Simulation summary

## SrSnOTe in Pnma
r2SCAN+rVV10 results
stiffness matrix element C44: 27.7 GPa
stiffness matrix element C55: 28.0 GPa
stiffness matrix element C66: 33.1 GPa

## RbLiFe2Br8 in C2/m
r2SCAN+U+rVV10 results
formation energy relative to the convex hull: 35 meV atom⁻¹
theoretical density: 3.62 g/cm^3

## CaMgTeSO8 in P3m1
DD-r2SCANH results
theoretical energy band gap: 6.83 eV

## YTlGeBr6 in P312, (11-20) facet, film thickness 14.4 Å
r²SCAN results
surface electron affinity: 3.04 eV

## CaAl12 in I4/mmm
r²SCAN results
average QTAIM atomic volume of Ca: 14.3 Å^3
average QTAIM atomic volume of Al: 17.9 Å^3

## BeSnP2 in I-42d, Cu on Sn's site
r2SCAN, against HSE06's band edges results
defect acceptor level above the valence band edge: 0.39 eV

## Ti4MoCo3 in P4/mmm
HSE12 results
volume per atom: 13.5 Å^3/atom

## Sr2CaO3 in P-3m1, electrons in the conduction band
r2SCAN+SOC results
Seebeck coefficient at 300 K and a carrier concentration of 1e+18 cm⁻³: -522 uV/K
Seebeck coefficient at 300 K and a carrier concentration of 1e+19 cm⁻³: -325 uV/K
Seebeck coefficient at 300 K and a carrier concentration of 1e+20 cm⁻³: -144 uV/K
Seebeck coefficient at 300 K and a carrier concentration of 1e+21 cm⁻³: -37 uV/K

## KCu7S4 in P1
r²SCAN results
average QTAIM charge of K: 0.83 e
average QTAIM charge of Cu: 0.40 e
average QTAIM charge of S: -0.90 e

## tin zinc tungsten oxide glass (Zn/(Sn+Zn+W) = 0.22, W/(Sn+Zn+W) = 0.13)
r2SCAN+rVV10 results
remark: a learned potential made the glass
density (d): 6.506 g/cm^3
modulus of elasticity: 110.916 GPa
mean coordination of the cations: 5.495
average bond length d_avg: 2.030 Å
formation energy per atom: -1.803 eV per atom

## Mg14MnTiO16 in Pmmm
r2SCAN+U shifted to the HSE06 gap results
index of refraction for a-polarized light (589 nm): 1.82
refractive index along the b axis at 589 nm: 1.87
RI at 589 nm (along c): 1.79

## C4H3O2N2I in P21
HSE results
theoretical minimum direct band gap: 4.14 eV
theoretical E_g (with SOC): 3.99 eV
theoretical lowest direct bandgap including spin-orbit interaction: 4.04 eV

## ZrPtAl in P-62m
PBEsol+SOC results
λ_e-ph: 0.62
Σλ_ν/λ for the three lowest phonon branches (ν = 1–3): 48 %
superconducting transition temperature: 2.1 K
superconducting Tc from anisotropic theory: 2.5 K
McMillan superconducting critical temperature: 2.4 K
Allen–Dynes T_c: 2.5 K

## tetragonal zircon BiVO4 in I41/amd, electrons in the conduction band
HSE06+SOC results
highest power factor normalised by the relaxation time at 300 K: 22 ×10¹⁰ W/(m K² s)
highest power factor normalised by the relaxation time at 600 K: 39 ×10¹⁰ W/(m K² s)
highest power factor normalised by the relaxation time at 900 K: 47 ×10¹⁰ W/(m K² s)

## Pt3Ag7 in Amm2
EAM (force field) results
lowest zone-centre optic mode frequency (negative when imaginary): 63.53 cm⁻¹

## MnFeNi14 in P4/mmm
r2SCAN+SOC results
spin-only magnetisation: 1.10 T

## ThB12 in Fm-3m
r²SCAN results
average QTAIM atomic volume of Th: 16.9 Å^3
average QTAIM atomic volume of B: 7.7 Å^3

## Ti6InSn in Pm-3
r²SCAN results
volume per atom: 18.4 Å^3/atom

## SrPd2Ge2 in P4/nmm
r²SCAN results
reflectance at a wavelength of 450 nm: 49 %
reflectance at a wavelength of 550 nm: 67 %
reflectance at a wavelength of 633 nm: 71 %
reflectance at a wavelength of 650 nm: 72 %

## Pd4Pt3Ga in C2/m
r²SCAN results
stiffness matrix element C11: 283 GPa
stiffness matrix element C12: 200 GPa
stiffness matrix element C13: 155 GPa
stiffness matrix element C22: 248 GPa
stiffness matrix element C23: 189 GPa
stiffness matrix element C33: 297 GPa

## BaSrOCl2 in C2/m
r2SCAN+U ΔSCF, scaled to measurement results
estimated E_abs (Ce³⁺, lowest 4f→5d): 2.95 eV

## Sc5GeSe5 in C2/m, (010) surface, ending in Sc5GeSe5 over Sc5GeSe5
r²SCAN results
outward displacement of the outermost Sc atoms relative to the slab centre: -0.16 Å
outward displacement of the outermost Ge atoms relative to the slab centre: 0.09 Å

## K2SiP2 in Ibam, at 300 K
r2SCAN+rVV10 results
lattice thermal conductivity κ_L in the a direction: 1.8 W/m·K
κ_ph ∥ b: 1.5 W/m·K
LTC along the c-axis: 4.8 W/m·K

## MgPd7As2 in I4/mmm
r²SCAN results
maximum ρλ over the transport axes: 21.1 ×10⁻¹⁶ Ω m²